[r2SCAN shifted to the HSE06 gap+SOC] monoclinic BiCsGeS4 [P21/c, No. 14]: calculated optical absorption onset relative to Eg = 0.19 eV, threshold energy for direct absorption of 10 per micrometer = 2.67 eV, optical absorption coefficient for vertical transitions at a wavelength of 589 nm = 0.00 per μm, theoretical maximum power conversion efficiency of a 0.5 μm thick solar cell from direct absorption = 13.1 %
[r2SCAN+rVV10 shifted to the HSE06 gap] monoclinic TbCeNa2Se4 [P2/m, No. 10] (remark: 4f levels left out): calculated optical absorption onset relative to Eg = 0.20 eV, threshold energy for direct absorption of 10 per micrometer = 4.95 eV, optical absorption coefficient for vertical transitions at a wavelength of 589 nm = 0.00 per μm, theoretical maximum power conversion efficiency of a 0.5 μm thick solar cell from direct absorption = 4.6 %
[r2SCAN shifted to the HSE06 gap] monoclinic NaPdS2O8 [C2/m, No. 12]: calculated optical absorption onset relative to Eg = 0.51 eV, threshold energy for direct absorption of 10 per micrometer = 2.78 eV, optical absorption coefficient for vertical transitions at a wavelength of 589 nm = 0.086 per μm, theoretical maximum power conversion efficiency of a 0.5 μm thick solar cell from direct absorption = 9.9 %
[r2SCAN shifted to the HSE06 gap] CsMgZn3As2P [Pmm2]: calculated optical absorption onset relative to Eg = 1.04 eV, threshold energy for direct absorption of 10 per micrometer = 2.84 eV, optical absorption coefficient for vertical transitions at a wavelength of 589 nm = 2.0 per μm, theoretical maximum power conversion efficiency of a 0.5 μm thick solar cell from direct absorption = 15.0 %
[r2SCAN+rVV10 shifted to the HSE06 gap] tetragonal NbFr2At6 [I4/mmm, No. 139]: calculated optical absorption onset relative to Eg = 0.71 eV, threshold energy for direct absorption of 10 per micrometer = 2.06 eV, optical absorption coefficient for vertical transitions at a wavelength of 589 nm = 22 per μm, theoretical maximum power conversion efficiency of a 0.5 μm thick solar cell from direct absorption = 15.0 %
[r2SCAN shifted to the HSE06 gap] La6IrO12 [R-3]: calculated optical absorption onset relative to Eg = 0.04 eV, threshold energy for direct absorption of 10 per micrometer = 2.94 eV, optical absorption coefficient for vertical transitions at a wavelength of 589 nm = 0.00 per μm, theoretical maximum power conversion efficiency of a 0.5 μm thick solar cell from direct absorption = 11.8 %
[r2SCAN+rVV10 shifted to the HSE06 gap] rhombohedral Pu3NpK3Te8 [R-3m, No. 166]: calculated optical absorption onset relative to Eg = 0.48 eV, threshold energy for direct absorption of 10 per micrometer = 2.29 eV, optical absorption coefficient for vertical transitions at a wavelength of 589 nm = 1.4 per μm, theoretical maximum power conversion efficiency of a 0.5 μm thick solar cell from direct absorption = 17.5 %
[r2SCAN+U shifted to the HSE06 gap] monoclinic WTl2NaF6 [C2/m, No. 12]: calculated optical absorption onset relative to Eg = 2.65 eV, threshold energy for direct absorption of 10 per micrometer = 4.79 eV, optical absorption coefficient for vertical transitions at a wavelength of 589 nm = 0.032 per μm, theoretical maximum power conversion efficiency of a 0.5 μm thick solar cell from direct absorption = 4.3 %
[r2SCAN shifted to the HSE06 gap] orthorhombic BaB2Se6 [Cmce, No. 64]: calculated optical absorption onset relative to Eg = 0.22 eV, threshold energy for direct absorption of 10 per micrometer = 3.39 eV, optical absorption coefficient for vertical transitions at a wavelength of 589 nm = 0.00 per μm, theoretical maximum power conversion efficiency of a 0.5 μm thick solar cell from direct absorption = 5.9 %
[r2SCAN+rVV10 shifted to the HSE06 gap] monoclinic Ba6Sb2PN [P21/c, No. 14]: calculated optical absorption onset relative to Eg = 0.44 eV, threshold energy for direct absorption of 10 per micrometer = 2.28 eV, optical absorption coefficient for vertical transitions at a wavelength of 589 nm = 5.7 per μm, theoretical maximum power conversion efficiency of a 0.5 μm thick solar cell from direct absorption = 21.2 %
[r2SCAN+rVV10 shifted to the HSE06 gap] monoclinic OsTlBr6 [C2/c, No. 15]: calculated optical absorption onset relative to Eg = 0.13 eV, threshold energy for direct absorption of 10 per micrometer = 1.42 eV, optical absorption coefficient for vertical transitions at a wavelength of 589 nm = 27 per μm, theoretical maximum power conversion efficiency of a 0.5 μm thick solar cell from direct absorption = 30.1 %
[r2SCAN shifted to the HSE06 gap] tetragonal Pu3LaK4O12 [I4/mmm, No. 139]: calculated optical absorption onset relative to Eg = 0.47 eV, threshold energy for direct absorption of 10 per micrometer = 2.70 eV, optical absorption coefficient for vertical transitions at a wavelength of 589 nm = 0.00 per μm, theoretical maximum power conversion efficiency of a 0.5 μm thick solar cell from direct absorption = 8.6 %
[r2SCAN+U shifted to the HSE06 gap] monoclinic W2SrO6 [C2/m, No. 12]: calculated optical absorption onset relative to Eg = 0.10 eV, threshold energy for direct absorption of 10 per micrometer = 2.36 eV, theoretical maximum power conversion efficiency of a 0.5 μm thick solar cell from direct absorption = 21.4 %
[r2SCAN shifted to the HSE06 gap] orthorhombic Cu2SrSiSe4 [I222, No. 23]: calculated optical absorption onset relative to Eg = 1.02 eV, threshold energy for direct absorption of 10 per micrometer = 3.07 eV, optical absorption coefficient for vertical transitions at a wavelength of 589 nm = 0.68 per μm, theoretical maximum power conversion efficiency of a 0.5 μm thick solar cell from direct absorption = 15.9 %
[r2SCAN+rVV10 shifted to the HSE06 gap] monoclinic LuRbGeS3 [P21/m, No. 11]: calculated optical absorption onset relative to Eg = 0.12 eV, threshold energy for direct absorption of 10 per micrometer = 2.61 eV, optical absorption coefficient for vertical transitions at a wavelength of 589 nm = 4.4 per μm, theoretical maximum power conversion efficiency of a 0.5 μm thick solar cell from direct absorption = 22.6 %
[r2SCAN+rVV10 shifted to the HSE06 gap] monoclinic Ce2PbCs2Se6 [C2/m, No. 12]: calculated optical absorption onset relative to Eg = 0.20 eV, threshold energy for direct absorption of 10 per micrometer = 2.22 eV, optical absorption coefficient for vertical transitions at a wavelength of 589 nm = 2.5 per μm, theoretical maximum power conversion efficiency of a 0.5 μm thick solar cell from direct absorption = 22.3 %
[r2SCAN+rVV10 shifted to the HSE06 gap] monoclinic C12H12CuN12 [C2/c, No. 15]: calculated optical absorption onset relative to Eg = 0.01 eV, threshold energy for direct absorption of 10 per micrometer = 3.32 eV, optical absorption coefficient for vertical transitions at a wavelength of 589 nm = 0.00 per μm, theoretical maximum power conversion efficiency of a 0.5 μm thick solar cell from direct absorption = 5.0 %
[r2SCAN+rVV10 shifted to the HSE06 gap] triclinic SnPuLi2Br8 [P-1, No. 2]: calculated optical absorption onset relative to Eg = 0.15 eV, threshold energy for direct absorption of 10 per micrometer = 1.23 eV, optical absorption coefficient for vertical transitions at a wavelength of 589 nm = 1.9 per μm, theoretical maximum power conversion efficiency of a 0.5 μm thick solar cell from direct absorption = 24.3 %
[r2SCAN shifted to the HSE06 gap] orthorhombic Ag2ClF2 [Fddd, No. 70]: calculated optical absorption onset relative to Eg = 0.06 eV, threshold energy for direct absorption of 10 per micrometer = 1.09 eV, theoretical maximum power conversion efficiency of a 0.5 μm thick solar cell from direct absorption = 28.4 %
[r2SCAN+rVV10 shifted to the HSE06 gap] monoclinic C12H8AgN2O4 [P21/c, No. 14]: calculated optical absorption onset relative to Eg = 0.01 eV, threshold energy for direct absorption of 10 per micrometer = 2.30 eV, optical absorption coefficient for vertical transitions at a wavelength of 589 nm = 0.00 per μm, theoretical maximum power conversion efficiency of a 0.5 μm thick solar cell from direct absorption = 4.7 %
[r2SCAN shifted to the HSE06 gap] Cu2CdGeTeS3 [Cm]: calculated optical absorption onset relative to Eg = 0.09 eV, threshold energy for direct absorption of 10 per micrometer = 2.15 eV, optical absorption coefficient for vertical transitions at a wavelength of 589 nm = 9.6 per μm, theoretical maximum power conversion efficiency of a 0.5 μm thick solar cell from direct absorption = 30.5 %
[r2SCAN+rVV10 shifted to the HSE06 gap] Te3Cl2 [P21/c]: calculated optical absorption onset relative to Eg = 0.07 eV, threshold energy for direct absorption of 10 per micrometer = 2.13 eV, optical absorption coefficient for vertical transitions at a wavelength of 589 nm = 7.8 per μm, theoretical maximum power conversion efficiency of a 0.5 μm thick solar cell from direct absorption = 22.1 %
[r2SCAN+rVV10 shifted to the HSE06 gap] tetragonal AgLaSe2 [P-421m, No. 113]: calculated optical absorption onset relative to Eg = 0.48 eV, threshold energy for direct absorption of 10 per micrometer = 3.16 eV, optical absorption coefficient for vertical transitions at a wavelength of 589 nm = 0.00 per μm, theoretical maximum power conversion efficiency of a 0.5 μm thick solar cell from direct absorption = 11.1 %
[r2SCAN+rVV10 shifted to the HSE06 gap] triclinic Ag5KCl8 [P-1, No. 2]: calculated optical absorption onset relative to Eg = 0.05 eV, threshold energy for direct absorption of 10 per micrometer = 0.63 eV, theoretical maximum power conversion efficiency of a 0.5 μm thick solar cell from direct absorption = 16.6 %
[r2SCAN+rVV10 shifted to the HSE06 gap] monoclinic PaCaK2Se4 [P2/m, No. 10]: calculated optical absorption onset relative to Eg = 0.26 eV, threshold energy for direct absorption of 10 per micrometer = 4.46 eV, optical absorption coefficient for vertical transitions at a wavelength of 589 nm = 0.00 per μm, theoretical maximum power conversion efficiency of a 0.5 μm thick solar cell from direct absorption = 8.9 %
[r2SCAN+rVV10 shifted to the HSE06 gap] rhombohedral BiFrPo2 [R-3m, No. 166]: calculated optical absorption onset relative to Eg = 0.19 eV, threshold energy for direct absorption of 10 per micrometer = 1.48 eV, optical absorption coefficient for vertical transitions at a wavelength of 589 nm = 32 per μm, theoretical maximum power conversion efficiency of a 0.5 μm thick solar cell from direct absorption = 23.3 %
[r2SCAN shifted to the HSE06 gap] Li3PaPu3S8 [R-3m]: calculated optical absorption onset relative to Eg = 0.00 eV, threshold energy for direct absorption of 10 per micrometer = 1.18 eV, optical absorption coefficient for vertical transitions at a wavelength of 589 nm = 8.1 per μm, theoretical maximum power conversion efficiency of a 0.5 μm thick solar cell from direct absorption = 32.6 %
[r2SCAN+U shifted to the HSE06 gap] Li3Fe2TiO6 [P-1]: calculated optical absorption onset relative to Eg = 0.01 eV, threshold energy for direct absorption of 10 per micrometer = 1.77 eV, optical absorption coefficient for vertical transitions at a wavelength of 589 nm = 0.20 per μm, theoretical maximum power conversion efficiency of a 0.5 μm thick solar cell from direct absorption = 19.9 %
[r2SCAN+rVV10 shifted to the HSE06 gap] KSr2USe5 [Immm]: calculated optical absorption onset relative to Eg = 0.13 eV, threshold energy for direct absorption of 10 per micrometer = 2.18 eV, optical absorption coefficient for vertical transitions at a wavelength of 589 nm = 6.0 per μm, theoretical maximum power conversion efficiency of a 0.5 μm thick solar cell from direct absorption = 26.1 %
[r2SCAN shifted to the HSE06 gap] hexagonal SnCuEr3S7 [P63, No. 173] (remark: 4f levels left out): calculated optical absorption onset relative to Eg = 0.25 eV, threshold energy for direct absorption of 10 per micrometer = 3.19 eV, optical absorption coefficient for vertical transitions at a wavelength of 589 nm = 0.00 per μm, theoretical maximum power conversion efficiency of a 0.5 μm thick solar cell from direct absorption = 7.9 %
[r2SCAN+rVV10 shifted to the HSE06 gap] C15H10BBrF2N2 [P-1]: calculated optical absorption onset relative to Eg = 0.00 eV, threshold energy for direct absorption of 10 per micrometer = 2.32 eV, optical absorption coefficient for vertical transitions at a wavelength of 589 nm = 0.00 per μm, theoretical maximum power conversion efficiency of a 0.5 μm thick solar cell from direct absorption = 17.1 %
[r2SCAN shifted to the HSE06 gap] Mg2PuIrO8 [Cmmm]: calculated optical absorption onset relative to Eg = 0.03 eV, threshold energy for direct absorption of 10 per micrometer = 1.34 eV, optical absorption coefficient for vertical transitions at a wavelength of 589 nm = 15 per μm, theoretical maximum power conversion efficiency of a 0.5 μm thick solar cell from direct absorption = 27.2 %